First-principles data

At the r²SCAN+rVV10 level, non-crystalline hafnium tantalum oxide (Ta/(Hf+Ta) = 0.45) (remark: a learned potential made the glass) shows an amorphous limit of thermal conductivity (Cahill–Pohl) at 300 K of 0.83 W/(m K), a Cahill–Pohl κ$_{min}$ in the high-temperature limit of 0.91 W/(m K), a longitudinal sound velocity of 4.36 km s⁻¹ and a transverse sound speed c$_T$ of 2.29 km s⁻¹. At the r2SCAN meta-GGA level, Hf$_2$Ru$_3$Ga$_2$ (C2/m) shows an optical absorption per unit volume of a small spherical particle in water between 400 and 700 nm of 9.6 μm²/μm³ and an optical absorption per unit volume of a small spherical particle in water between 700 and 1350 nm of 4.9 μm²/μm³. According to r²SCAN+rVV10, a (20$\bar{1}$)-oriented surface of GeSi$_2$Se$_6$ (C2/c) has a surface IP of 6.11 eV. At the r²SCAN+U level, UGeO4 (I41/a) shows a max. atomic-sphere spin moment m$_s$ of 1.71 μB. According to r2SCAN meta-GGA, Mg$_5$InSn$_2$ (Immm) has an EFG tensor eigenvalue V$_{zz}$ for In of -10.3 ×10²¹ V/m², a (V$_{xx}$ − V$_{yy}$)/V$_{zz}$ at the In site of 0.93, a size of the In NMR quadrupolar coupling C$_Q$ of 192 MHz, a highest-frequency In NQR line of 29.6 MHz, an EFG tensor eigenvalue V$_{zz}$ for Sn of 17.1 ×10²¹ V/m² and a (V$_{xx}$ − V$_{yy}$)/V$_{zz}$ at the Sn site of 0.82. According to GAM, BaInO6I (P312) has a mean atomic volume of 16.7 Å³/atom. According to r2SCAN meta-GGA, Fe$_2$RuIr$_9$ (P4/mmm) has a mean atomic volume of 13.9 Å³/atom. At the r²SCAN+U level, MgNiP$_2$O$_7$ (C2) shows an energy offset ΔE to the next same-spin valence band of 0.00 eV.